Calculated properties

Formula & Symmetry & Method & Birefringence δ & n & experiment \\
\hline
Sr$_{3}$Al$_{2}$As$_{4}$ & C2/c, monoclinic & r²SCANh, of the electrons alone, at long wavelengths & 0.132 & 2.760 & - \\
CuZn$_{2}$AlTe$_{4}$ & I$\bar{4}$2m, tetragonal & r²SCAN, of the electrons alone, at long wavelengths & 0.006 & 2.868 & - \\
thortveitite (Sc2Si2O7) & C2/m & r²SCAN, of the electrons alone, at long wavelengths & 0.077 & 1.826 & refractive index 1.793 (thortveitite, single crystal, at 589 nm, middle principal value) \\
A-site-ordered perovskite Fe4Cu3NdO12 & - & PBEsol+U, on the structure from r²SCAN+U, of the electrons alone, at long wavelengths & 0.000 & 3.842 & - \\
W$_{3}$TeO$_{12}$ & P1, triclinic & r²SCAN+U, of the electrons alone, at long wavelengths & 0.083 & 2.380 & - \\